Simulation summary

1. Sc2Ru5AlSi2 (scandium ruthenium aluminum silicide) (space group P4/mbm): r2SCAN mean interband ε2 from 800 to 2500 nm 20
2. ZrGaAl intermetallic (space group Pnma): r2SCAN mean interband ε2 from 800 to 2500 nm 37
3. Pt6InAs (platinum indium arsenide) (space group P4/mmm): r2SCAN mean interband ε2 from 800 to 2500 nm 32
4. Pd2Pt9Sb (space group P4/mmm): r2SCAN mean interband ε2 from 800 to 2500 nm 75
5. Ca2NiGe3 (calcium nickel germanide) (space group Fmmm): r2SCAN mean interband ε2 from 800 to 2500 nm 19
6. Zr2AuB2 (space group Cmmm): r2SCAN mean interband ε2 from 800 to 2500 nm 21
7. Ca2Co2Ir3B4 (calcium cobalt iridium boride) (space group Fmmm): r2SCAN mean interband ε2 from 800 to 2500 nm 29
8. ThNi2P2 (thorium nickel phosphide) (space group Pnma): r2SCAN mean interband ε2 from 800 to 2500 nm 30
9. ZrAl4C4 (zirconium aluminum carbide) (space group P-3m1): r2SCAN mean interband ε2 from 800 to 2500 nm 4.6
10. Na2AuZn3 intermetallic (space group R-3m): r2SCAN mean interband ε2 from 800 to 2500 nm 39
11. Ca3AgZn2 intermetallic (space group P4/mmm): r2SCAN mean interband ε2 from 800 to 2500 nm 14
12. CaLa3S4 (calcium lanthanum sulfide) (space group Pm-3m): r2SCAN+rVV10 mean interband ε2 from 800 to 2500 nm 3.5
13. CoPtSn4 (space group R-3m): r2SCAN mean interband ε2 from 800 to 2500 nm 24
14. Ca3Ir2Si4 (calcium iridium silicide) (space group C2/m): r2SCAN mean interband ε2 from 800 to 2500 nm 23
15. PuCoBC (space group P4/nmm): r2SCAN mean interband ε2 from 800 to 2500 nm 34
16. HfTi3Mn4 (space group P4/mmm): r2SCAN mean interband ε2 from 800 to 2500 nm 21